Computed values

Q: What does DFT (LDA) give for Cl3PSr3 (No. 221) (remark: without LO-TO splitting)?
A: The maximum zone-center phonon frequency (no LO-TO splitting) is 237 1/cm.

Q: What does PBE0 give for CaDy4O8Ra (No. 26) (remark: without LO-TO splitting)?
A: The maximum zone-center phonon frequency (no LO-TO splitting) is 638 1/cm.

Q: What does DFT-r2SCAN give for MgO8S2Sn (No. 12) (remark: has imaginary modes; without LO-TO splitting)?
A: The maximum zone-center phonon frequency (no LO-TO splitting) is 1257 1/cm.

Task: estimate the DFT-r2SCAN result for B2GaIn3P6 (No. 156) (remark: without LO-TO splitting).
Answer: maximum zone-center phonon frequency (no LO-TO splitting) 746 1/cm

Q: What does DFT-PBEsol give for Li5AgH4At2 (C222) (remark: without LO-TO splitting)?
A: The maximum zone-center phonon frequency (no LO-TO splitting) is 907 1/cm.

Q: What does PET-OMAD-S (machine-learned potential) give for BiK2S4Y (No. 10) (remark: without LO-TO splitting)?
A: The maximum zone-center phonon frequency (no LO-TO splitting) is 258 1/cm.

Q: What does PET-OMAD-S (machine-learned potential) give for CuAu-ordered GaAlN2 (P-4m2) (remark: without LO-TO splitting)?
A: The maximum zone-center phonon frequency (no LO-TO splitting) is 679 1/cm.

Task: estimate the DFT (LDA) result for Al3Ni (No. 12) (ε_[100] = +2%, uniaxial) (remark: without LO-TO splitting).
Answer: maximum zone-center phonon frequency (no LO-TO splitting) 401 1/cm